1. Ag5In3 in Cmmm: r2SCAN meta-GGA unscreened free-carrier plasma energy ħω_p 7.61 eV, smallest eigenvalue of the unscreened plasma frequency tensor 7.22 eV, lowest bulk plasmon energy 9.32 eV, LSPR quality factor −ε′/ε″ (λ = 633 nm) 1.6, solar absorptivity of the opaque material 16 %, VLT (10 nm film) 26 %
2. Ag5Au5Al2 in C2/m, monoclinic: r2SCAN meta-GGA unscreened free-carrier plasma energy ħω_p 6.78 eV, smallest eigenvalue of the unscreened plasma frequency tensor 6.49 eV, LSPR quality factor −ε′/ε″ (λ = 633 nm) 1.8, solar absorptivity of the opaque material 20 %, VLT (10 nm film) 36 %, bandwidth of hyperbolic dispersion 0.00 eV
3. La3Cu4 in Cmcm, orthorhombic: r2SCAN meta-GGA unscreened free-carrier plasma energy ħω_p 2.86 eV, smallest eigenvalue of the unscreened plasma frequency tensor 2.80 eV, lowest bulk plasmon energy 11.34 eV, LSPR quality factor −ε′/ε″ (λ = 633 nm) 0.65, solar absorptivity of the opaque material 34 %, VLT (10 nm film) 27 %